Computed values

Crystal	Space group	Case	Theory	Remark	Formation energy from the elements [eV per atom]
orthorhombic Zr3Pt2PdAlIn2	Amm2	-	r2SCAN+rVV10	doubtful: it includes the strain energy of another functional's geometry	-0.94
monoclinic Sc2HfTiAs4	P2/m	-	r²SCAN	-	-1.32
rhombohedral lead hafnate	R-3c	-	r2SCAN+U	-	-2.84
orthorhombic Sc4Rh3	Cmmm	no spin	r²SCAN	-	-0.86
orthorhombic Co6CuGa5	Immm	-	r²SCAN	-	-0.12
rhombohedral V2WMo2	R-3m	-	MACE-MPA-0 (machine-learned potential)	-	-0.11
Mo2VS3Se3	Cm	-	r2SCAN+D3(BJ)	doubtful: it includes the strain energy of another functional's geometry	-0.89
cubic ScLiZnAl	F-43m	-	HSE06	-	-0.30